DFT results

1. Ag₂CuF₄ (space group Cmmm): r2SCAN meta-GGA volume 16.0 Å³/atom
2. BaS₁₆Ta₁₂ (space group Cm): r2SCAN meta-GGA volume 18.7 Å³/atom
3. Al₄As₅Ga (space group I4̄): HSE06 hybrid DFT volume 22.9 Å³/atom
4. Nb₅Se₈ (space group C2/m): r²SCAN+rVV10 volume 20.8 Å³/atom